{"compound": "NaO2Ta", "space_group": "P6_3/mmc, no. 194", "method": "DFT-LDA", "unit cell volume [Å³]": 84.00, "number of atoms in the cell": 8}
{"compound": "AsCa", "space_group": "Fm-3m, no. 225", "method": "PET-MAD-S 1.6 (machine-learned potential)", "volume of the unit cell (Z = 4) [Å³]": 216.1, "volume per atom [Å³]": 27.02}
{"compound": "BrCl4Cs2ISn", "space_group": "I4mm, no. 107", "method": "SCAN0", "unit cell volume (18 atoms) [Å³]": 619.8, "volume per atom [Å³]": 34.43}
{"compound": "SiTi3", "space_group": "Pm-3n, no. 223", "method": "HSE06 hybrid DFT", "unit cell volume [Å³]": 123.5, "number of formula units Z": 2}
{"compound": "Pd3Zn4", "space_group": "R-3, no. 148", "method": "r2SCAN meta-GGA", "volume of the conventional unit cell (hexagonal axes, Z = 6) [Å³]": 587.6, "volume per atom [Å³]": 13.99}
{"compound": "Ge5Si", "space_group": "Imm2, no. 44", "method": "LAK", "cell volume V (12 atoms) [Å³]": 282.2, "volume per atom [Å³]": 23.52}
{"compound": "BiBr4Cu", "space_group": "R-3m, no. 166", "method": "r2SCAN meta-GGA", "unit cell volume (hexagonal axes) [Å³]": 515.9, "number of formula units Z": 3}
{"compound": "Br2CdCl3", "space_group": "P-1, no. 2", "method": "r²SCAN+rVV10", "conventional cell volume (12 atoms) [Å³]": 338.2}
{"compound": "IrAl3", "space_group": "P63/mmc", "method": "GGA-PBEsol", "unit cell volume (8 atoms) [Å³]": 122.0}
{"compound": "As4CdSi2Zn", "space_group": "I-4, no. 82", "method": "HSEsol", "cell volume V [Å³]": 355.0, "number of formula units Z": 2, "volume per atom [Å³]": 22.19}
{"compound": "LaIrSi", "space_group": "P213", "method": "r2SCAN meta-GGA", "unit-cell volume (Z = 4) [Å³]": 263.6, "volume per atom [Å³]": 21.97}
{"compound": "MoNi2", "space_group": "Cmcm, no. 63", "method": "r2SCAN meta-GGA", "cell volume [Å³]": 144.3, "number of atoms in the cell": 12}
{"compound": "S5SeZn6", "space_group": "P-4m2, no. 115", "method": "GGA-PBEsol", "cell volume V [Å³]": 236.6, "number of formula units Z": 1}
{"compound": "AgCuNiSn", "space_group": "Pmn21", "method": "GGA-PBE", "unit-cell volume [Å³]": 123.8, "number of formula units Z": 2, "volume per atom [Å³]": 15.47}
{"compound": "AsP", "space_group": "R3m", "method": "r²SCAN+rVV10", "volume of the unit cell (hexagonal axes, 6 atoms) [Å³]": 114.4, "volume per atom [Å³]": 19.07}
{"compound": "CaCd2O3", "space_group": "Cmmm, no. 65", "method": "MACE-MPA-0 (machine-learned potential)", "unit cell volume [Å³]": 184.4, "number of formula units Z": 2}